Crystal	Space group	Functional	Volume-normalized absorption cross section of a small nanosphere in water (400–700 nm) [μm²/μm³]	Volume-normalized absorption cross section of a small nanosphere in water (700–1350 nm) [μm²/μm³]
Cu1 Hf1 In1	P63mc, No. 186	DFT (r2SCAN)	13	4.3
Y2Ag2Al3	Cmcm	DFT (r2SCAN)	22	7.4
La3 Se5	P63/mcm, No. 193	r2SCAN+rVV10	3.6	8.8
Ge3 Ir1 Y4	Pmm2, No. 25	DFT (r2SCAN)	17	6.4
NaSiP	Cmcm	DFT (r2SCAN)	2.7	6.7
Al2 Ba3 Pd7	R-3m, No. 166	DFT (r2SCAN)	19	6.7
P4 S3 Sc8	C2/m, No. 12	DFT (r2SCAN)	16	14
La4 N1 S2 Se1	P2/m, No. 10	DFT (r2SCAN)	21	19
Fe3Si (triiron silicide)	Immm, No. 71	DFT (r2SCAN)	17	5.7
Al1 La2 Rh2	C2/c, No. 15	DFT (r2SCAN)	14	5.0
Ag1 Al5 Ca1 Pt1	Imm2, No. 44	DFT (r2SCAN)	12	5.2
CrNi9Al2	P4/mmm	DFT (r2SCAN)	13	2.6
B2 PrZn	-	DFT (r2SCAN)	16	5.1
ordered Hf0.5Zr0.5	P-6m2, No. 187	DFT (r2SCAN)	11	4.1
Cu1 In2 S4	Fd-3m, No. 227	DFT (r2SCAN)	3.2	20
Pd8 Ti2 Zn1	C2/m, No. 12	DFT (r2SCAN)	10	4.0
Ag2 La2 Sr1	P4/mbm, No. 127	DFT (r2SCAN)	32	6.4
In2 Zn1 Zr1	P4/mmm, No. 123	DFT (r2SCAN)	10	5.7
Ca3Au4Sn	R-3m	DFT (r2SCAN)	21	4.4
Ba1 Ir1 Rh1 Zn1	R3m, No. 160	DFT (r2SCAN)	16	5.1
Al2 Ba1 In2	P4/nmm, No. 129	DFT (r2SCAN)	11	4.6
Bi2 Sb1 Te3 Y6	C2/m, No. 12	r2SCAN+rVV10	11	16
Fe2Pd3Cu	P4/mmm	DFT (r2SCAN)	15	5.0
Al1 Hf4 Pd1	I422, No. 97	DFT (r2SCAN)	18	4.4